r²SCAN+rVV10 gives C15H16N2O3 (space group P-1) a hole effective mass along [100] of 2.1 m0 and a m_h* (16° from c*) of 19 m0.
r²SCAN+rVV10 gives GeTa2O7 (space group Cm) a density of 7.02 g cm⁻³, an energy relative to competing phases of 95 meV/atom and a cohesive energy (E_coh) of 6.74 eV atom⁻¹.
r²SCAN predicts that FrOsF6 (space group R-3) has a minimum osmium–fluorine bond distance d_min of 1.89 Å and a minimum francium–fluorine bond distance d_min of 3.19 Å.
r²SCAN predicts that Nb2RhIr5 (space group Pbam) has an average Nb Bader charge of 1.65 e, an average Rh Bader charge of -0.32 e and an average Ir Bader charge of -0.60 e.
LDA predicts that MnAl (space group Pm-3m) has a magnetic moment of 0.95 Bohr magnetons per atom.
r²SCAN predicts that V6WRu5 (space group Cmmm) has an elastic tensor component C44 of 110 GPa, an elastic tensor component C55 of 107 GPa and an elastic tensor component C66 of 126 GPa.
r²SCAN+U+rVV10 gives CsCo2RhCl8 (space group R-3) an electron effective mass m* of 14.00 m0.
HSE06 gives Cs2AlGaC4O12 (space group P-1) (+2% uniaxial strain along [100], other dimensions held) a theoretical E_g of 6.07 eV.
r²SCAN+U predicts that Ag2CrF7 (space group C2/c) has a bulk elastic modulus of 62 GPa.
r²SCAN+rVV10 predicts that AgCd2GaSe2S2 (space group Cm) (at 300 K) has a percentage ratio of third-order to harmonic forces under classical thermal sampling of 24, a four-phonon scattering as a percentage of all scattering of heat-carrying phonons of 31 and a percentage contribution of tunneling to thermal conductivity of 10.
r²SCAN gives titanium on the indium site (Ti_In) (next to 4 P) in In4AlP3Sb2 (space group I-4m2) (1 in 12) a net spin magnetisation per cell of 1 μ_B and a maximum atom-resolved spin moment of 0.800 μ_B.
r²SCAN+rVV10 predicts that the Pb (001)–WB (110) interface has a work of separation (WoS) of 1.42 J/m^2, a W_adh (upper limit 2 × metal surface energy) of 0.93 J/m^2, a contact angle (CA) of 0 degrees and an interfacial separation of 2.18 Å.
r²SCAN+rVV10 predicts that CuInZrTe3 (space group P21/m) has a bulk elastic modulus of 33 GPa.
r²SCAN predicts that Cu3ZnF8 (space group P1) has a bulk elastic modulus of 44 GPa.
r²SCAN+rVV10 gives Sr2ICl3 (space group Amm2) a minimum strontium–chlorine bond distance d_min of 2.87 Å and a minimum strontium–iodine bond distance d_min of 3.25 Å.
r²SCAN+rVV10 gives Sr5InSe6 (space group C2/m) a ⟨V_Bader⟩(Sr) of 19.4 Å³, a ⟨V_Bader⟩(In) of 23.1 Å³ and a ⟨V_Bader⟩(Se) of 39.4 Å³.
r²SCAN+rVV10 shifted to the HSE06 gap predicts that K2NaTlBr4 (space group P2/m) has a direct optical absorption onset E_onset at 1 μm⁻¹ of 4.60 eV, a theoretical onset–gap separation (E_onset − E_gap) of 0.20 eV, a direct optical absorption onset E_onset at 10 μm⁻¹ of 5.09 eV, a direct absorption coefficient at 589 nm of 0.00 per μm and an ideal PCE at 0.5 μm absorber thickness (direct transitions only) of 0.0 %.
r²SCAN gives Hf3PdPt12 (space group P4/mmm) a hafnium 5d density of states at the Fermi energy per eV per hafnium atom of 0.20, a palladium 4d density of states at the Fermi energy per eV per palladium atom of 1.17 and a platinum 5d density of states at the Fermi energy per eV per platinum atom of 0.61.
r²SCAN predicts that Gd2Ti4O11 (space group C2/c) has a magnetic moment of 0.00 Bohr magnetons per atom.
r²SCAN gives Li8Nb2O9 (space group P-1) a minimum niobium–oxygen bond distance d_min of 1.89 Å and a minimum lithium–oxygen bond distance d_min of 1.92 Å.
r²SCAN+rVV10 gives SrNbVO6 (space group P21/c) a ΔH_f of -3.02 eV atom⁻¹.
r²SCAN predicts that LaRh3Sb2 (space group C2/m) has a ρλ product along the least favorable axis of 80.7 ×10⁻¹⁶ Ω m².
r²SCAN gives LaCo2GaN (space group Cmcm) a minimum cobalt–nitrogen bond distance d_min of 1.81 Å, a minimum cobalt–gallium bond distance d_min of 2.46 Å and a minimum lanthanum–nitrogen bond distance d_min of 2.68 Å.
r²SCAN with HSE06 band edges gives a scandium self-interstitial (Sc_i) in Y3ScO6 (space group Ia-3) (in the growth that favours it most) an E_form (E_F at midgap) of -1.38 eV.